DFT results

[PBE0] monoclinic hafnium(IV) oxide (space group #14), substitutional indium on the hafnium site neighboring substitutional tantalum on the hafnium site: E_bind (positive if bound) for (In_Hf–Ta_Hf)⁺ from In_Hf⁰ + Ta_Hf⁺ = 0.09 eV, E_bind (positive if bound) for (In_Hf–Ta_Hf)⁰ from In_Hf⁻ + Ta_Hf⁺ = 0.31 eV, E_bind (positive if bound) for (In_Hf–Ta_Hf)⁻ from In_Hf⁻ + Ta_Hf⁰ = 0.09 eV, E_bind (positive if bound) for (In_Hf–Ta_Hf)²⁻ from In_Hf⁻ + Ta_Hf⁻ = -0.13 eV
[r²SCAN] β-Ga2O3 (space group C2/m), Ca on Ga's site next to Li on Ga's site (remark: the host may rearrange around Ca_Ga–Li_Ga(+1)): E_bind (positive if bound) for (Ca_Ga–Li_Ga)⁺ from Ca_Ga⁰ + Li_Ga⁺ = 1.01 eV